Computed values

| compound | symmetry | system | method | remark | result |
|---|---|---|---|---|---|
| La₂Se₃ | R3̄c | - | r2SCAN+rVV10 | - | electron eff. mass (ab plane) 1.3 m0; electron effective mass along c 1.7 m0 |
| Sr3Pd6Sn2 | Im-3m | - | r2SCAN | - | average QTAIM atomic volume of Sr 20.6 Å^3; average QTAIM atomic volume of Pd 21.9 Å^3; average QTAIM atomic volume of Sn 26.8 Å^3 |
| Fm-3m ScSe(100) on Fm-3m Rb2Te(110) | - | - | r2SCAN+rVV10 | - | d_min (film–substrate) 3.04 Å; dipole potential step across the interface 0.997 eV |
| NpCu₂I₆ | C2/m | - | r2SCAN+U+rVV10 | - | heat of formation -0.7 eV per atom |
| FrBiS2 | R-3m | - | r2SCAN+rVV10 | - | effective mass of electrons 0.27 m0 |
| NiTi6S14 | R-3 | - | HSE06+D3 | - | mass density 3.23 g cm⁻³; formation energy with respect to competing phases 129 meV atom⁻¹ |
| GaZnCuMn | Pmmm | - | r2SCAN | - | volume dependence of the magnetic moment, ∂ln m/∂ln V 0.79; bulk modulus B 109 GPa |
| IrZnBaO₅ | C2/c | - | r2SCAN | - | magnitude of CQ(Zn) 7.98 MHz; highest ν_NQR(Zn) 2.33 MHz |
| RbAsIF₃ | P1̄ | - | r2SCAN | - | distance between the nearest arsenic and fluorine atoms 1.76 Å; distance between the nearest rubidium and fluorine atoms 2.83 Å; distance between the nearest arsenic and iodine atoms 3.27 Å |
| MnBa₂TeO₆ | Fm3̄m | - | HSE06 | - | high-frequency dielectric constant 4.06; refractive index 2.01; optical anisotropy Δn 0.000; below-gap reflectance 0.113; αel 16.8 Å³ per formula unit |
| GdSF | P4/nmm | - | r2SCAN | - | net spin moment 0.0 Bohr magnetons per atom |
| BaSnS3 | Cmcm | - | r2SCAN+rVV10 shifted to the HSE06 gap | - | refractive index for 589 nm light polarised parallel to the a-axis 2.96; real part of the refractive index for E ∥ b at 589 nm 2.83; refractive index n in the crystallographic c direction at λ = 589 nm 2.95 |
| Pt₃FeY₂Ge₄ | P4̄m2 | substitutional iridium on the platinum site (Ir_Pt) (4-fold site), on 1 of 12 sublattice sites | HSE12s | - | electronic density of states near the Fermi level (within about 0.4 eV) 0.345 states/eV per atom |
| SnZr₄Se₈ | R3̄m | - | r2SCAN+rVV10 | - | unscreened Drude plasma frequency ħω_p 2.66 eV; unscreened plasma energy (minimum over polarisation directions) 0.47 eV; energy of the lowest plasmon mode 1.08 eV; transparency window width above the plasmon energy 0.30 eV; fraction of incident sunlight absorbed by an opaque specimen 64 %; visible light transmittance of a 10 nm film 37 % |
| Ba₆Ge₂NF | P2₁/c | - | r2SCAN+rVV10 | - | 5p orbital population per Ba atom (occupied states) 6.0; barycentre of the filled part of the Ba 5p band referenced to the valence band edge Ev -13.76 eV; 4s orbital population per Ge atom (occupied states) 1.7; barycentre of the filled part of the Ge 4s band referenced to the valence band edge Ev -6.91 eV; 4p orbital population per Ge atom (occupied states) 4.2; barycentre of the filled part of the Ge 4p band referenced to the valence band edge Ev -0.73 eV |
| zircon VScO₄ | - | scandium self-interstitial (Scᵢ) | r2SCAN with HSE06 band edges | further charges may be stable | free-to-bound emission linewidth at room temperature (hole capture in charge state +2) 0.53 eV |